HSE06 hybrid DFT run on Ga₅Se₆ (space group P-3) finished: total magnetic moment = 0.00 μB/formula unit
r2SCAN+U run on Ba4YMn3O12 (space group R-3m) (remark: the magnetic order is undecided) finished: net magnetic moment = 0.00 μB/formula unit